First-principles data

gold aluminum sulfide (AuAl5S8) in F-43m, temperature: 300 K
functional: r²SCAN
50% thermal conductivity accumulation frequency at 100 nm grain size: 136 cm-1
90% thermal conductivity accumulation frequency at 100 nm grain size: 241 cm-1

Li2SrCaGa2N4 in P21/c
functional: r2SCAN+U ΔSCF, scaled to measurement
estimated position of the lowest-energy 4f–5d absorption of trivalent cerium: 2.21 eV

InTiNbO6 in P-31c
functional: HSE06
ε_inf: 4.88
refractive index n: 2.21
birefringence: 0.286
reflectivity below the band gap: 0.142
optical polarizability: 14.1 Å³ per formula unit

Al2SbAs (100) in P-4m2, terminated by AlAs over AlSb, from the bulk band edges
functional: r2SCAN+rVV10
surface ionization energy: 5.1 eV